Simulation summary

According to PBE, CuNiTe2 in P-3m1 has a Debye temperature from elastic constants of 233.8 K.
According to PBEsol, MgCd2Te3 in I-4m2 has a Debye temperature from elastic constants of 165.5 K.